Computed values

Calculations on WC-type molybdenum monophosphide with GGA-PBEsol yield a cell volume V (Z = 1) of 28.29 Å³.
Calculations on tetragonal BaCuPS4 (space group I-4) with HSE yield a cell volume V (Z = 2) of 375.9 Å³ and a volume per atom of 26.85 Å³.
With GGA-PBEsol, we obtain for rhombohedral Zr2Ti3Ir (space group R-3m) a cell volume V (hexagonal axes, 18 atoms) of 319.6 Å³.
Calculations on tetragonal BaBe2N2 (space group I4/mcm) with r²SCAN yield a cell volume V of 268.7 Å³ and a number of formula units Z of 4.